{"compound": "a-GeO₂–SiO₂ (87 mol% GeO₂, 13 mol% SiO₂)", "method": "r²SCAN+rVV10", "remark": "a learned potential made the glass; this method failed its lab check; its conductivities tend to be low", "κ_AF(300 K) [W/mK]": 0.566, "thermal diffusivity α at 300 K [mm²/s]": 0.320}
{"compound": "amorphous Si87Al13 oxynitride with 87% N", "method": "r²SCAN+rVV10", "remark": "a learned potential made the glass; this method failed its lab check; its conductivities tend to be low", "κ_AF(300 K) [W/mK]": 1.42, "thermal diffusivity α at 300 K [mm²/s]": 0.676}